Computed values

When a sheet of ZrSn4S10 (C2/m) (1L) is calculated with r²SCAN+D3(BJ)-ATM, the electron effective mass is 0.89 mₑ.
When ordered In0.5Ga0.5F2 (Cmcm) is calculated with DFT-r2SCAN, the electron effective mass is 0.56 mₑ.
When CdIn2I2Cl2 (C2/m) is calculated with r²SCAN+rVV10, the electron effective mass is 0.75 mₑ.
We ran r²SCAN+rVV10 on C12H15N3S (P-1) and found that its electron effective mass is 1.60 mₑ.
When BaGd2Se4 (Pnma) is calculated with r²SCAN+rVV10, the electron effective mass is 0.53 mₑ.
We ran r²SCAN+rVV10 on NaCaHgSb (F-43m) and found that its electron effective mass is 0.22 mₑ.
We ran r²SCAN+rVV10 on NH4Sm(C2O4)(SO4)·H2O (P2_1/c) and found that its electron effective mass is 4.10 mₑ.
We ran r²SCAN+rVV10 on RbKMgCl4 (I4mm) and found that its electron effective mass is 0.42 mₑ.
When MnCrTeO6 (C2/c) is calculated with r²SCAN+U, the electron effective mass is 1.90 mₑ.
When K3P (P63/mmc) is calculated with r²SCAN+rVV10, the electron effective mass is 0.20 mₑ.
We ran r²SCAN+U on ZnNiPuO6 (C2/c) and found that its electron effective mass is 11.00 mₑ.
When K2Mg(NH2)4 (P2_1/c) is calculated with DFT-r2SCAN, the electron effective mass is 0.47 mₑ.